DFT results

compound	space group	system	theory	remark	result	experiment
GeClF	P1, no. 1	-	r²SCAN with spin–orbit coupling	-	spin splitting ΔE_VB 12 meV; SOC-induced conduction-band spin splitting 72 meV	-
Tl2InCrCl6	R-3	-	r²SCAN+U+rVV10	-	per-atom electron population of the occupied Tl(6s) states 1.9; barycentre of the filled part of the Tl 6s band referenced to the valence band edge E_v -3.91 eV; per-atom electron population of the occupied Tl(6p) states 0.7; per-atom electron population of the occupied In(5s) states 1.8; barycentre of the filled part of the In 5s band referenced to the valence band edge E_v -2.10 eV; per-atom electron population of the occupied In(5p) states 0.9	-
chalcopyrite CuBSe2	-	-	r²SCAN	-	vibrational free energy F_vib at T = 50 K 48 meV atom⁻¹; vibrational free energy F_vib at T = 100 K 45 meV atom⁻¹; vibrational free energy F_vib at T = 200 K 31 meV atom⁻¹; vibrational free energy F_vib at T = 298 K 7 meV atom⁻¹; vibrational free energy F_vib at T = 600 K -105 meV atom⁻¹; vibrational free energy F_vib at T = 1000 K -311 meV atom⁻¹	-
monoclinic HfO2	P21/c, no. 14	barium substituting for hafnium	r²SCAN	the host may rearrange around Ba_Hf(+1); a lower state of Ba_Hf(+1) may be missing; the host may rearrange around Ba_Hf(0)	(0/+) defect level above the top of the valence band 0.14 eV	-
Ca(AsF3)(AsF6)2	P212121, no. 19	-	r²SCAN	-	calculated smallest valence-to-conduction band separation at the same k-point 6.13 eV	-
SiO2	P21/c, no. 14	-	r²SCAN	-	frequency of the strongest Raman-active phonon 194 cm⁻¹; % of total integrated Raman intensity in the dominant peak 32; scattering efficiency per unit path length and solid angle of the strongest Raman peak 22 ×10⁻⁹ per cm per sr; total Raman scattering efficiency 69 ×10⁻⁹ per cm per sr; directionally averaged high-frequency permittivity 2.21	SiO2 (amorphous): electronic permittivity 2.25
VNi6Al	P4/mmm, no. 123	-	r²SCAN	-	bulk modulus B_0 222 GPa	-
BaSrHf2O6	R3, no. 146	at 5 GPa	r²SCAN	-	low-frequency dielectric constant 12.0	-
ordered Sn0.5Si0.5As	P3m1, no. 156	carriers: holes	HSE06 with spin-orbit coupling where it matters, averaged at 300 K, over all directions	-	average hole effective mass (HSE06) 0.25 m_e	-
Ca2TeO5	C2/c, no. 15	temperature: 300 K	r²SCAN	-	lattice thermal conductivity (κ_l) along [100] 4.1 W/m-K; κ_ph ∥ b 4.1 W/m-K; lattice thermal conductivity along the c axis 5.4 W/m-K	-
Zn4MnSe4S	Imm2, no. 44	-	r²SCAN	-	average on-site harmonic force constant for zinc 100 N/m; average on-site harmonic force constant for manganese 108 N/m; average on-site harmonic force constant for selenium 138 N/m; average on-site harmonic force constant for sulfur 134 N/m	-
MgNi2Al9	I41/amd	-	r²SCAN	-	interband contribution to ε_2 at 3 eV 16; interband contribution to ε_2 at 5 eV 5.3	-
Tl2VSe2F	P21/m, no. 11	-	r²SCAN	-	electron density-of-states effective mass 4.7 m_e; electron effective density of states (Nc) at room temperature 2.5e+20 cm⁻³; spacing of the two lowest conduction bands in the spin channel of the CBM 0.00 eV; energy distance to the bottom of the conduction band of opposite spin 0.50 eV; m_h* 1.5 m_e; DOS effective mass m*_DOS (holes) 1.3 m_e	-
SrAlF6	Fm-3m, no. 225	under biaxial strain of +3.6% in the (001) plane, other dimensions fixed	r²SCAN	-	⟨d_NN⟩ 1.884 angstrom; shortest bond length from F to its first coordination sphere 1.792 angstrom; longest F bond length in the first coordination shell 1.821 angstrom	-
Ti7Ga2	P-3m1, no. 164	-	r²SCAN	-	N_3d(E_F) of Ti in states/(eV·Ti atom) 1.04; N_4s(E_F) of Ga in states/(eV·Ga atom) 0.019; N_4p(E_F) of Ga in states/(eV·Ga atom) 0.24	-
FePdPtAu	P4mm, no. 99	-	r²SCAN	-	average interband contribution to Im(ε) in the 800–2500 nm range 34	-
C11H7ClFN3O	P-1, no. 2	-	r²SCAN+rVV10 shifted to the HSE06 gap	-	n(589 nm) at 35° from the b axis 1.51; refractive index at 589 nm for light polarized at 16° to a 1.90; refractive index n for 589 nm light polarised at 52° to the c axis 2.13	-
La2AgZn16	R3m	-	r²SCAN	-	calculated bandgap 0.00 eV	-
Ba2Al3O6F	P-1, no. 2	-	r²SCAN shifted to the HSE06 gap	-	static refractive index n(0) 1.65; high-frequency dielectric constant 2.71; 589 nm refractive index 1.66; birefringence in the long-wavelength limit 0.007; optical anisotropy Δn (589 nm) 0.008; Abbe number V_d 61	-
Tl2CaO2	R-3m	at 300 K	r²SCAN+rVV10	-	frequency ω at which the normalized cumulative κ_L of 100 nm grains reaches 50% 67 cm⁻¹; frequency ω at which the normalized cumulative κ_L of 100 nm grains reaches 90% 248 cm⁻¹	-
SrAg2MnV2O8	C2/c, no. 15	-	r²SCAN+U	-	elastic stiffness C11 53.8 GPa; elastic stiffness C12 45.8 GPa; elastic stiffness C13 68.1 GPa; elastic stiffness C22 134 GPa; elastic stiffness C23 79.7 GPa; elastic stiffness C33 135 GPa	-
BaDy2O4	Pnma	at 300 K	r²SCAN	-	median mean free path (MFP) of heat-conducting phonons 38 nm; median heat-carrier speed 2.5 km/s; median lifetime of heat-carrying phonons 14 ps	-
Au8In	I4/mmm, no. 139	-	r²SCAN	-	CIELAB lightness L* 84; color coordinate a* 11; colour coordinate b* 16; chroma (C*_ab) 20	-
Fd-3m YNi2(111) on P63/mmc Co(0001)	-	-	r²SCAN+rVV10	-	work of interfacial separation 3.47 J/m^2; minimum distance across the interface d_min 2.50 angstrom; work function of YNi2 minus that of Co -1.34 eV	-
ZrGa4C4	P-3m1	-	r²SCAN	-	bulk modulus B_0 163 GPa	-
SrAgP(0001) [P63/mmc]/ZnGeO3(0001) [R-3] interface	-	-	r²SCAN+rVV10	-	work of interfacial separation 1.28 J/m^2; minimum distance across the interface d_min 2.35 angstrom; interfacial dipole energy -0.888 eV	-
W2HfS2Se2Te2	P3m1	-	HSE06+D3(BJ)	doubtful: it includes the strain energy of another functional's geometry	formation energy from the elements -0.65 eV atom⁻¹	-
NbCrP	Pnma, no. 62	-	r²SCAN	-	calculated bandgap 0.00 eV	-
Rb6Au2O	P21/c	-	r²SCAN	-	saturation magnetization 0.011 T; spin polarization ratio at the Fermi level -12 %	-
4H-SiC	-	magnesium substituting for silicon, Wyckoff position 2a (0, 0, 0)	r²SCAN with HSE06 band edges	further charges may be stable	number of unpaired electrons in the -1 charge state 1; number of unpaired electrons in the -2 charge state 0.00	-
Ba5SnMo4O18	C2	-	HSE06	-	calculated smallest valence-to-conduction band separation at the same k-point 3.63 eV; calculated band-gap energy (incl. SOC) 3.62 eV; ρ_calc 5.69 g/cc; formation energy with respect to competing phases 109 meV atom⁻¹	-
Zr2MoGa	P4/mmm	-	r²SCAN	-	volume-normalised absorption cross-section of a small spherical particle in water over 400–700 nm 8.6 μm²/μm³; volume-normalised absorption cross-section of a small spherical particle in water over 700–1350 nm 5.1 μm²/μm³	-